Computed values

Q: What does HSE06 hybrid DFT give for a statistically disordered mixed crystal of GeSe0.375S0.625 (space group Pnma, no. 62)?
A: The band gap from the valence band maximum to the conduction band edge near k = (0, 0.36, 0) is 1.58 eV, the band gap from the valence band maximum to the conduction band edge near k = (0, 0.48, 0.09) is 1.63 eV and the band gap from the valence band maximum to the conduction band edge near k = (0, 0.38, 0.22) is 1.66 eV.

Q: What does HSE06 hybrid DFT give for a statistically disordered mixed crystal of YTa0.1Nb0.9O4 (space group C2/c, no. 15)?
A: The band gap from the valence band maximum to the conduction band edge near k = (0, 0.85, 0) is 5.28 eV, the band gap from the valence band maximum to the conduction band edge near k = (0.01, 0.11, 0.35) is 5.31 eV, the band gap from the valence band maximum to the conduction band edge near k = (0.77, 0, −0.37) is 5.49 eV and the band gap from the valence band maximum to the conduction band edge near k = (0.21, 1, −0.29) is 5.59 eV.